RbTmS2 [R-3m, rhombohedral], 600 K; r2SCAN+rVV10; frequency at 50% cumulative lattice thermal conductivity for 100 nm grains: 62 cm^-1; frequency at 90% cumulative lattice thermal conductivity for 100 nm grains: 116 cm^-1
Ga2GeSe [I-42d], Mg on Ga's site, in the growth that favours it most; r2SCAN with HSE06 band edges; energy of formation for net charge 0 with the electron chemical potential at the VBM: 1.89 eV; energy of formation for net charge -1 with the electron chemical potential at the VBM: 2.18 eV
Ru8Ga [I4/mmm, tetragonal], fixed Co8Ga cell; GGA-PBEsol; density of states N(E) averaged over approximately EF ± 0.2 eV: 0.627 states/eV per atom
SrSnO3 [Imma, orthorhombic]; HSE; ion-clamped dielectric constant: 3.80; n: 1.95; birefringence: 0.017; sub-gap reflectivity R: 0.103; optical polarizability: 7.64 Å³ per formula unit
Sr2Ga3Al4Ge [P-4m2, tetragonal]; r²SCAN; interband ε2 averaged over 800–2500 nm: 21
Ca4Ga3Si [Pmm2, orthorhombic]; r²SCAN; compression modulus: 44 GPa
LaNi9In2(100) surface [P4/mbm, tetragonal], 4.1-Å-thick slab; SevenNet-0 (machine-learned potential); E_surf: 1.47 J/m²
Cu2CdSiSe4 [I-42m, tetragonal]; r²SCAN; Vzz(Si): -0.21 ×10²¹ V/m²; electric field gradient asymmetry η at the silicon nucleus: 0.00; Vzz(Se): 22.9 ×10²¹ V/m²; electric field gradient asymmetry η at the selenium nucleus: 0.29
K2NiF4-type Rb2CdCl4; r2SCAN+rVV10; CBM effective mass: 0.51 mₑ
MoNi14Al [P4/mmm, tetragonal]; r²SCAN; μ0M: 0.41 T
MgCd3Te4 [Amm2, orthorhombic], vacant Mg site (Va(Mg)); r2SCAN+rVV10 with HSE06 band edges (remark: further charges may be stable); (-2/-1) CTL above the VBM: 0.84 eV; (-2/-1) CTL below the CBM: 1.07 eV
In2AlP2As [P-3m1, trigonal]; PET-MAD-S 1.6 (machine-learned potential); lowest optical-branch frequency at the BZ center (negative for an imaginary mode): 80.60 cm^-1
ZnAlPSe [R3m, rhombohedral]; r²SCAN; ΔEf: -0.79 eV atom⁻¹
Co2As [P-62m, hexagonal]; r²SCAN (remark: metallic, and in good metals electrons carry most of the heat); B/G ratio: 2.67; longitudinal speed of sound: 5.33 km/s; S-wave velocity VS: 2.66 km/s; average speed of sound: 2.99 km/s; θD: 387 K; minimum lattice contribution to the thermal conductivity: 1.1 W/(m·K)
FeB-type ThSi(102) surface; GGA-PBEsol; E_surf: 1.41 J/m²
PtSc2O4 [I4/mmm, tetragonal]; r²SCAN; ρ_calc: 7.11 g cm⁻³; signed distance to the hull of all other phases (positive above): 421 meV per atom; electronic density of states at the Fermi level N(EF): 0.17 per eV per atom